DFT (r2SCAN) gives SnZnCo2 in #225 (remark: other calculations of this phase find no net moment) a total magnetic moment of 1.22 μB/formula unit.
DFT (r2SCAN) predicts that ZnAs2O4 in #135 has a net magnetic moment of 0.00 μB per formula unit.
DFT (r2SCAN) gives Tl3Fe3O11As2 in #5 a net moment of 0.00 μB/formula unit.
DFT (r2SCAN) predicts that Pt3Pd3Co4Fe2 in #8 (remark: another spin order may be lower) has a magnetic moment of 15.66 μB/formula unit.
r2SCAN+U gives VTiMnO4 in #74 (remark: the magnetic order is undecided) a magnetic moment of 2.00 μB per formula unit.
DFT (r2SCAN) predicts that AgNiCo in #107 (remark: another spin order may be lower) has a magnetic moment of 2.57 μB/formula unit.
r2SCAN+rVV10 gives Bi2Au3Na2Cs in #164 a total spin moment per formula unit of 0.00 μB.
WC predicts that MnTiMg2O6 in #123 (remark: not the ground state) has a magnetic moment of 3.02 μB per formula unit.
hybrid DFT (HSE06) gives GaMnInF6 in #149 a magnetic moment per formula unit of 5.00 μB.
DFT-LDA gives V2PAsS6 in #8 (remark: another spin order may be lower) a net moment of 3.99 μB/formula unit.
vdW-DF-cx predicts that Al2Zn2Ge in #139 has a net moment m per formula unit of 0.00 μ_B.
r2SCAN+rVV10 predicts that AlMgSb in #148 has a total spin moment per formula unit of 0.00 μB.
PBE+U gives FeVMg2O5 in #5 (remark: another spin order may be lower) a total spin moment of 2.00 μB per formula unit.
DFT (r2SCAN) gives TiCo2Ni in P4/mmm a net moment m per formula unit of 1.81 μ_B.
r2SCAN+U gives Co2Au2O5 in C2/m a net magnetic moment of 0.15 μB/formula unit.
PBE+D3(BJ) predicts that ReMoTe4 in #187 (remark: another spin order may be lower) has a net moment of 0.54 μB/formula unit.
DFT (r2SCAN) gives YCa2C6 in #12 a magnetic moment per formula unit of 0.00 μB.
HSEsol gives Be8FeGe3Si4P16 in #82 (remark: the magnetic order is undecided) a total magnetic moment of 4.00 μB per formula unit.
PBEsol+SOC predicts that CrTiP8 in #5 (remark: another spin order may be lower) has a total moment μ_tot of 0.54 μB per formula unit.
r2SCAN+U+rVV10 gives LiMnTiI6 in R3 (remark: the magnetic order is undecided) a magnetic moment per formula unit of 6.00 μB.
DFT (r2SCAN) gives ScTi3Mn8 in Cm a net magnetic moment of 0.00 μB per formula unit.
DFT (r2SCAN) gives Co8Mn in #139 a magnetic moment of 18.0 μB per formula unit.
DFT (r2SCAN) predicts that NbHf4N4 in #87 has a magnetic moment of 0.00 μB/formula unit.
DFT (r2SCAN) predicts that CsKCu4F12 in I-4m2 has a magnetic moment of 0.00 μB per formula unit.
AM05 gives Sc6RuCo in I4/mmm a magnetic moment of 0.00 μB/formula unit.
hybrid DFT (HSE06) gives SnCaSr in #62 a net moment of 0.00 μB/formula unit.
r2SCAN+U gives FeLi3F6 in #5 a total magnetic moment of 0.00 μB per formula unit.
DFT (r2SCAN) predicts that CoCeSi in #62 has a net magnetic moment of 0.80 μB/formula unit.
DFT (PBEsol) predicts that Zn5MnIr2 in #139 (remark: another spin order may be lower) has a magnetic moment of 3.57 μB per formula unit.
DFT-LDA predicts that Zn2CoFeHf8 in #139 (remark: another spin order may be lower) has a total magnetic moment of 0.76 μB per formula unit.
r2SCAN+rVV10 gives AlTh2H5 in #140 a net moment of 0.00 μB/formula unit.
DFT (r2SCAN) predicts that HfZrMn4 in F-43m (remark: another spin order may be lower) has a magnetic moment of 4.58 μB/formula unit.